compound, space group, theory, remark, result
ordered PbSe0.5Te0.5, R-3m, LDA, -, "unit cell volume (hexagonal axes, 12 atoms) 353.6 Å³"
chalcopyrite cadmium silicon arsenide, -, r²SCAN, -, unit cell volume (16 atoms) 383.0 Å³
cadmium pyrovanadate (Cd2V2O7), C2/m, LDA+U, -, unit cell volume 298.2 Å³; number of formula units Z 2; volume per atom 13.56 Å³
TiSe3, P21/m, vdW-DF-cx, -, unit cell volume 193.5 Å³; number of atoms in the cell 8
As3Be2PSi2, C2, r²SCAN, -, unit cell volume 293.4 Å³; number of formula units Z 2; volume per atom 18.34 Å³
Mg30ZnSnO32 (magnesium zinc tin oxide), P4/mmm, r²SCAN, -, unit cell volume (Z = 1) 613.8 Å³
intermetallic CaMn2Bi2, P-3m1, N12, not the ground state; doubtful: it relaxed to a cell whose proportions differ from the given one's by over 8%, unit cell volume 121.7 Å³; number of atoms in the cell 5
FeSeTe, P2/m, SCAN+rVV10, -, unit cell volume (6 atoms) 111.6 Å³; volume per atom 18.60 Å³
rock-salt YN, Fm-3m, GGA-PBEsol, -, unit cell volume (8 atoms) 114.5 Å³
MoBiAs (molybdenum bismuth arsenide), C2/m, r2SCAN+SOC, -, unit cell volume 281.4 Å³; number of atoms in the cell 12
In2GaAs3, P3m1, GGA-PBE, -, unit cell volume (6 atoms) 166.2 Å³
intermetallic Hf2Nb2Zn, I4/mmm, PET-OMAD-S (machine-learned potential), -, unit cell volume (10 atoms) 183.3 Å³
K4NaCl5, R-3m, MACE-MPA-0 (machine-learned potential), -, unit cell volume (hexagonal axes) 920.6 Å³; number of formula units Z 3; volume per atom 30.69 Å³
intermetallic MnFe2Co9, P4/mmm, MEAM (force field), -, unit cell volume 135.3 Å³; number of atoms in the cell 12; volume per atom 11.28 Å³
intermetallic V3W2, R-3m, r²SCAN, -, "unit cell volume (hexagonal axes, Z = 3) 214.0 Å³; volume per atom 14.27 Å³"
Au2BaS3SeSi, P1, MACE-MPA-0 (machine-learned potential), -, unit cell volume (8 atoms) 216.7 Å³